With HSE06 hybrid DFT, we obtain for LN-type zinc metatitanate a unit cell volume (hexagonal axes) of 306.9 Å³, a number of atoms in the cell of 30 and a volume per atom of 10.23 Å³.
Calculations on HfZrGe2Se8 [I-4] with r2SCAN meta-GGA yield a unit cell volume (24 atoms) of 550.2 Å³.
Calculations on AuGaCl4 [C2/m] with PBEsol+D3 yield a unit cell volume of 257.9 Å³ and a number of formula units Z of 2.
With r²SCAN+D3(BJ), we obtain for HgGaI4 [P-1, No. 2] a unit cell volume (Z = 2) of 469.5 Å³ and a volume per atom of 39.13 Å³.
With PET-OMat-S (machine-learned potential), we obtain for Be4SeS3 [P-43m, No. 215] a unit cell volume of 121.5 Å³ and a number of formula units Z of 1.
Calculations on argentic fluoride [I4/mcm, No. 140] with r2SCAN meta-GGA yield a unit cell volume (24 atoms) of 331.7 Å³.
Calculations on C7H11Cl4N2Sb [C2/c] with r²SCAN+rVV10 yield a unit cell volume of 1223 Å³ and a number of atoms in the cell of 100.
Calculations on cadmium hafnate [Cm, No. 8] with SevenNet-0 (machine-learned potential) yield a unit cell volume of 257.5 Å³ and a number of atoms in the cell of 20.
With r²SCAN+D4, we obtain for terbium diboride [P6/mmm, No. 191] a unit cell volume of 36.51 Å³, a number of atoms in the cell of 3 and a volume per atom of 12.17 Å³.
Calculations on HfBi [P4/nmm, No. 129] with r²SCAN+D4 yield a unit cell volume of 106.8 Å³ and a number of atoms in the cell of 4.
Calculations on olivine-type LiMgAsO4 with r²SCAN+rVV10 yield a unit cell volume of 297.9 Å³ and a number of formula units Z of 4.
With r2SCAN meta-GGA, we obtain for Nb6V4CrFe [C2/m, No. 12] a unit cell volume of 364.7 Å³ and a number of formula units Z of 2.
Calculations on ordered RbCl0.5Br0.5 [P4/mmm, No. 123] with DFT (PBE) yield a unit cell volume of 137.8 Å³ and a number of atoms in the cell of 4.
Calculations on BaAg2 [P6/mmm] with r2SCAN meta-GGA yield a unit cell volume of 89.40 Å³, a number of atoms in the cell of 3 and a volume per atom of 29.80 Å³.
With DFT-LDA, we obtain for Hf2S3 [R-3m, No. 166] a unit cell volume (hexagonal axes, 15 atoms) of 284.4 Å³.
With r2SCAN meta-GGA, we obtain for Sc2RuBi [P4/mmm, No. 123] a unit cell volume of 84.64 Å³, a number of atoms in the cell of 4 and a volume per atom of 21.16 Å³.
With MACE-MPA-0 (machine-learned potential), we obtain for Ag4Al3 [Immm, No. 71] a unit cell volume (Z = 2) of 235.3 Å³.
With DFT (PBEsol), we obtain for CaYCd2 [Fm-3m, No. 225] a unit cell volume (16 atoms) of 410.0 Å³.
With r²SCAN+rVV10, we obtain for Y4As3 [R-3m] a unit cell volume (hexagonal axes) of 560.7 Å³ and a number of atoms in the cell of 21.
With PET-OMat-S (machine-learned potential), we obtain for La4Au3Cu [Pmm2, No. 25] a unit cell volume of 218.6 Å³, a number of formula units Z of 1 and a volume per atom of 27.33 Å³.
With BEEF-vdW, we obtain for molybdenum diphosphide [C2/m, No. 12] a unit cell volume (Z = 4) of 176.8 Å³.
Calculations on LiMgSn [P6_3/mmc, No. 194] with r²SCAN+rVV10 yield a unit cell volume of 123.8 Å³, a number of atoms in the cell of 6 and a volume per atom of 20.63 Å³.
Calculations on Ca2CrRuO6 [R-3, No. 148] with r2SCAN meta-GGA yield a unit cell volume (hexagonal axes) of 330.9 Å³ and a number of formula units Z of 3.
With r2SCAN meta-GGA, we obtain for MnHfF6 [R-3, No. 148] (remark: doubtful: the cell may not be fully relaxed) a unit cell volume (hexagonal axes) of 411.1 Å³, a number of formula units Z of 3 and a volume per atom of 17.13 Å³.
With DFT (PBEsol), we obtain for ZrAl2Ga [P4/mmm, No. 123] a unit cell volume of 66.98 Å³, a number of formula units Z of 1 and a volume per atom of 16.74 Å³.
Calculations on BaMg3O4 [Cmmm] with PBEsol+D3(BJ) yield a unit cell volume of 194.9 Å³, a number of formula units Z of 2 and a volume per atom of 12.18 Å³.
With r²SCAN+D3(BJ), we obtain for Hf4Se3STe4 [Cm, No. 8] a unit cell volume of 666.5 Å³ and a number of formula units Z of 2.
With HSE06 hybrid DFT, we obtain for lutetium hexaboride [Pm-3m, No. 221] a unit cell volume (7 atoms) of 67.20 Å³.
With DFT (PBEsol), we obtain for Sn2SSe [P4/mmm, No. 123] a unit cell volume of 100.3 Å³ and a number of formula units Z of 1.
With HSE06 hybrid DFT, we obtain for Ba2NaLiTe2F2 [P-4m2, No. 115] a unit cell volume of 210.8 Å³ and a number of formula units Z of 1.
With WC, we obtain for GaAl2NP2 [P3m1, No. 156] a unit cell volume (6 atoms) of 102.8 Å³.
Calculations on AlSi2 [R-3m, No. 166] with r2SCAN meta-GGA yield a unit cell volume (hexagonal axes, Z = 3) of 156.2 Å³.